Computed values

When NiHgO4 (Amm2, no. 38) is calculated with LDA, the cell volume (12 atoms) is 124.5 Å³.